Computed values

At3 Fe1 O9 (space group P6_3, #173) was studied in DFT-r2SCAN, where its volume equals 14.1 Å³ per atom.

Ba2AlNbO6 (barium aluminum niobate) (space group Fm-3m, #225) (at 1.5 GPa) was studied in PET-MAD-S 1.6 (machine-learned potential), where its volume equals 12.6 Å³ per atom.

Hf3 N4 Zr1 (space group Pmmm, #47) was studied in r2SCAN-L, where its volume equals 11.7 Å³ per atom.

Within DFT-r2SCAN, Ga1 La3 O1 (space group Pm-3m, #221) is found to have a volume of 25.1 Å³ per atom.

Ge4 Ni4 Sc1 Zr2 (space group Immm, #71) was studied in DFT-r2SCAN, where its volume equals 15.0 Å³ per atom.

Ge1 Mg2 Ni1 (space group P6_3/mmc, #194) was studied in DFT-r2SCAN, where its volume equals 16.2 Å³ per atom.

Ru2 Sc3 Tl1 (space group P4/mmm, #123) was studied in DFT-HSE06, where its volume equals 18.4 Å³ per atom.

Within HSE06+D3, Cd1 Mg3 S1 Te3 (space group R3m, #160) is found to have a volume of 29.5 Å³ per atom.

Within DFT-HSE06, K3 Nb1 O2 S1 Se1 (space group Cmm2, #35) is found to have a volume of 29.1 Å³ per atom.

Ga2 Ir1 Sr1 (space group R-3m, #166) was studied in DFT-r2SCAN, where its volume equals 21.8 Å³ per atom.

Within DFT-r2SCAN, Cu7 La2 Zn3 (space group P2/m, #10) is found to have a volume of 16.2 Å³ per atom.

Within DFT-r2SCAN, Mn3 O2 Te1 (space group Ibam, #72) is found to have a volume of 16.9 Å³ per atom.

Within DFT-r2SCAN, MgZn2-type ErOs2 is found to have a volume of 17.5 Å³ per atom.

Within DFT-r2SCAN, Co1 H6 Li1 Rb2 (space group P-3m1, #164) is found to have a volume of 13.9 Å³ per atom.

Si4 Ta1 V1 (space group P2, #3) was studied in DFT-r2SCAN, where its volume equals 13.5 Å³ per atom.

Within DFT (LDA), Ge1 Sb2 Sn1 Te5 (space group R3m, #160) is found to have a volume of 30.1 Å³ per atom.